| crystal | symmetry | functional | remark | result |
|---|---|---|---|---|
| barium zinc oxysulfide (BaZnOS) | P3m1 | DFT-HSE06 | - | volume of the conventional unit cell (4 atoms) 86.18 Å³ |
| Al<sub>4</sub>GaP<sub>4</sub>Sb | Cm | GFN1-xTB (tight binding) | - | volume of the conventional unit cell (20 atoms) 443.4 Å³ |
| Al<sub>3</sub>InO<sub>4</sub> | Amm2 | MACE-MPA-0+D3(BJ) (machine-learned potential) | - | volume of the conventional unit cell 222.8 Å³; number of formula units Z 2 |
| TaNbO5 | P21/m | PET-OMAD-S (machine-learned potential) | - | volume of the conventional unit cell 193.7 Å³; number of formula units Z 2 |
| Ni2IrTe6 | P-31m | r2SCAN+rVV10 | - | volume of the conventional unit cell (9 atoms) 211.0 Å³ |
| ScInN<sub>2</sub> | R-3m | WC | - | volume of the conventional unit cell (hexagonal axes, 12 atoms) 144.3 Å³ |
| CdPt | P4/mmm | MS-PBEl | - | volume of the conventional unit cell (2 atoms) 33.77 Å³ |
| HgZnSeTe | P3m1 | WC | - | volume of the conventional unit cell 115.9 Å³; number of formula units Z 1 |
| In<sub>2</sub>Ga<sub>4</sub>ScAlO<sub>12</sub> | P1 | SevenNet-0 (machine-learned potential) | - | volume of the conventional unit cell (20 atoms) 239.1 Å³ |
| AlGa<sub>3</sub>N<sub>4</sub> | P-43m | DFT (LDA) | - | volume of the conventional unit cell (8 atoms) 87.03 Å³ |
| K2PdMg2Cl8 | C2/m | PET-OMat-S (machine-learned potential) | - | volume of the conventional unit cell (26 atoms) 699.0 Å³ |
| VIr<sub>3</sub> | Pm-3m | PET-OMAD-S (machine-learned potential) | - | volume of the conventional unit cell 54.60 Å³; number of formula units Z 1; volume per atom 13.65 Å³ |
| La<sub>2</sub>RhIrO<sub>6</sub> | C2/m | DFT-r2SCAN | - | volume of the conventional unit cell 248.6 Å³; number of atoms in the cell 20 |
| TiWTe<sub>8</sub> | P422 | MACE-MPA-0 (machine-learned potential) | - | volume of the conventional unit cell (Z = 1) 291.2 Å³ |
| Hf<sub>3</sub>ZrB<sub>4</sub> | Cm | MACE-MPA-0 (machine-learned potential) | - | volume of the conventional unit cell 206.4 Å³; number of formula units Z 2 |
| La<sub>3</sub>Pt<sub>2</sub>P<sub>4</sub> | C2/m | DFT-r2SCAN | - | volume of the conventional unit cell 377.3 Å³; number of formula units Z 2 |
| Y4Co2Pd | Cm | DFT-r2SCAN | - | volume of the conventional unit cell (Z = 4) 660.8 Å³ |
| Sc<sub>2</sub>GaTiO<sub>5</sub> | P2<sub>1</sub>/m | r2SCAN+U | - | volume of the conventional unit cell 217.8 Å³; number of atoms in the cell 18 |
| Na<sub>3</sub>SeF | Pm-3m | r2SCAN+rVV10 | - | volume of the conventional unit cell 88.40 Å³; number of formula units Z 1 |
| FeCo<sub>3</sub>Si<sub>2</sub> | C2/m | DFT-r2SCAN | doubtful | volume of the conventional unit cell 130.2 Å³; number of formula units Z 2 |
| wurtzite aluminium arsenide | P6<sub>3</sub>mc | PBE+D3(BJ) | - | volume of the conventional unit cell 91.05 Å³; number of formula units Z 2 |
| Al<sub>4</sub>PAs<sub>3</sub> | Amm2 | WC | - | volume of the conventional unit cell 356.7 Å³; number of atoms in the cell 16 |
| WMoN2 | P63/mmc | DFT (LDA) | - | volume of the conventional unit cell (8 atoms) 78.33 Å³ |
| vacancy-ordered double perovskite cesium chlorostannate | - | MACE-MPA-0 (machine-learned potential) | - | volume of the conventional unit cell (Z = 4) 1247 Å³; volume per atom 34.63 Å³ |